Calculated properties

We ran r²SCAN on AgAsS2 (R-3) and found that its cell volume (hexagonal axes, 72 atoms) is 1590 Å³ and its volume per atom is 22.09 Å³.
When Bi5PtSr8 (I-4, tetragonal) is calculated with r2SCAN+rVV10, the cell volume is 992.9 Å³ and the number of atoms in the cell is 28.
When GaNi2O6P (Cmcm, orthorhombic) is calculated with PBE+U, the cell volume V is 497.6 Å³, the number of formula units Z is 4 and the volume per atom is 12.44 Å³.
When Sc4CSeS2 (Cmme) is calculated with r²SCAN, the unit-cell volume is 555.6 Å³ and the number of formula units Z is 4.
When Hg4Se7TeZn4 (P3m1, trigonal) is calculated with r²SCAN, the conventional cell volume (16 atoms) is 428.2 Å³.
We ran LAK on Al2AsSb (R3m, rhombohedral) and found that its volume of the unit cell (hexagonal axes) is 324.8 Å³ and its number of formula units Z is 3.
When L12 CrPt3 (Pm-3m) is calculated with GGA-PBEsol, the conventional cell volume is 57.51 Å³ and the number of atoms in the cell is 4.
When Rh2HfAl (Fm-3m) is calculated with r²SCAN, the cell volume V (Z = 4) is 245.4 Å³.
We ran HSE06 on AlGaGeN4Zn (I-4, tetragonal) and found that its cell volume V (Z = 2) is 177.6 Å³ and its volume per atom is 11.10 Å³.
We ran HSE06 on CdS5SeZn5 (P2, monoclinic) and found that its conventional cell volume is 255.9 Å³ and its number of formula units Z is 1.
We ran rev-vdW-DF2 on 2H-Te2W and found that its cell volume (6 atoms) is 153.8 Å³ and its volume per atom is 25.63 Å³.
When NaO12V7 (R-3, rhombohedral) is calculated with PBE+U, the cell volume V (hexagonal axes, Z = 3) is 633.0 Å³ and the volume per atom is 10.55 Å³.
When AsBaBr2SbSr3 (Pm, monoclinic) is calculated with r²SCAN, the unit cell volume (Z = 1) is 293.1 Å³ and the volume per atom is 36.64 Å³.
When Lu2Pt (Pnma, orthorhombic) is calculated with r2SCAN+rVV10, the volume of the conventional unit cell (12 atoms) is 272.8 Å³.
We ran r2SCAN+rVV10 on CoMoN3Sr (P21/c, monoclinic) and found that its unit cell volume is 354.5 Å³ and its number of atoms in the cell is 24.
We ran r2SCAN+rVV10 on Cl6PdSe2 (P-1, triclinic) and found that its volume of the unit cell (Z = 1) is 234.5 Å³.
We ran SevenNet-l3i5 (machine-learned potential) on NbNi2Rh (Pmmn, orthorhombic) and found that its conventional cell volume (8 atoms) is 108.0 Å³.
We ran GGA-PBEsol on GaN2Sc (R-3m, rhombohedral) and found that its unit cell volume (hexagonal axes) is 123.2 Å³ and its number of atoms in the cell is 12.
When Ag2MgO2 (P41212) is calculated with r2SCAN+rVV10, the unit-cell volume (20 atoms) is 281.2 Å³ and the volume per atom is 14.06 Å³.
When Nb2NiO6 (P1, triclinic) is calculated with r2SCAN+U, the unit cell volume is 204.5 Å³, the number of formula units Z is 2 and the volume per atom is 11.36 Å³.
When V2W3 (C2/m, monoclinic) is calculated with GGA-PBEsol, the cell volume V is 146.2 Å³ and the number of formula units Z is 2.
When LiNNpSe (R-3m, rhombohedral) is calculated with r²SCAN, the unit cell volume (hexagonal axes) is 417.1 Å³, the number of formula units Z is 6 and the volume per atom is 17.38 Å³.
When P6Pt4Sr (P21/c, monoclinic) is calculated with r²SCAN, the conventional cell volume is 387.9 Å³ and the number of formula units Z is 2.
When BaCaHf2O6 (P4/mmm) is calculated with GGA-PBEsol, the unit cell volume is 138.6 Å³ and the number of formula units Z is 1.